Computed values

formula & space group & method & remark & net moment [μB per atom] \\
\hline
Zn2MnSnO6 & P-1 & r2SCAN+U+rVV10 & - & 0.0 \\
Ti2V4Ga3N3 & C2/c & r2SCAN & - & 0.0 \\
CsNiRhCl6 & P-31m & r2SCAN+rVV10 & - & 0.2 \\
RhCo2Pt2Al5 & P4/mmm & r2SCAN & - & 0.1 \\
ScMnRh2 & P4/mmm & SCAN & - & 1.1 \\
Ni3O(OH)4 & P-3m1 & r2SCAN+U+rVV10 & the magnetic order is undecided & 0.0 \\
Au7Co & Fm-3m & r2SCAN & not the ground state & 0.3 \\
ScZrFeRh & P4mm & r2SCAN & - & 0.0 \\
Ca2MnTaO6 & P21/c & r2SCAN+U & - & 0.0 \\
NaCe2TaO6 & P21/c & r2SCAN+U & - & 0.2 \\
Tl2NpBr8 & C2/m & r2SCAN+rVV10 & - & 0.0 \\
Li(CF4)3(PF6) & R3 & r2SCAN+rVV10 & - & 0.0 \\
MoFe3B4 & P-1 & PBEsol & - & 0.5 \\
SrFe2OSe2 & Pmmn & r2SCAN & - & 0.0 \\
LuCuI4 & P-3 & HSE06 & - & 0.0 \\
Zr2VZnN & P4/mmm & r2SCAN & - & 0.0 \\